Calculated properties

orthorhombic TbPtC$_{2}$ (space group Amm2, no. 38); r2SCAN (remark: doubtful: the cells may be in different spin or electronic states, so their differences needn't come from the stated change; another spin order may be lower); total magnetic moment per formula unit 5.83 μB
tetragonal LiTl$_{5}$Ag$_{4}$S$_{10}$ (space group I$\bar{4}$, no. 82); r2SCAN+rVV10; magnetic moment 0.00 μB per formula unit
cubic UAs (space group Fm$\bar{3}$m, no. 225); LDA (remark: another spin order may be lower); total magnetic moment 1.83 μB/formula unit
cubic CrMn$_{2}$Ru (space group Fm$\bar{3}$m, no. 225); LDA (remark: doubtful); magnetic moment per formula unit 3.64 μB
rhombohedral Pt$_{3}$Cu$_{4}$ (space group R$\bar{3}$m, no. 166); r2SCAN; total spin moment 0.00 μB per formula unit
kesterite Cu$_{2}$ZnSiS$_{4}$ (space group I$\bar{4}$, no. 82); r2SCAN; magnetic moment 0.00 μB per formula unit
orthorhombic FeCo$_{3}$Ni$_{2}$ (space group Cmmm, no. 65); AM05; total magnetic moment per formula unit 8.78 μB
tetragonal Sr$_{10}$MnRu$_{4}$O$_{20}$ (space group I4/m, no. 87); r2SCAN (remark: the magnetic order is undecided); total magnetic moment per formula unit 13.00 μB